Simulation summary

BaCu2Sn (R-3m)
functional: r²SCAN
electrons per atom (filled shells, Ba 5p): 6.0
band centre from the Fermi level (filled shells, Ba 5p): -14.28 eV
electrons per atom (filled shells, Cu 3d): 9.8
band centre from the Fermi level (filled shells, Cu 3d): -3.28 eV
electrons per atom (filled shells, Sn 5s): 1.5
band centre from the Fermi level (filled shells, Sn 5s): -8.04 eV

Mg2AgIn8 (P4/mmm)
functional: r²SCAN
magnetic moment: 0.00 μB per atom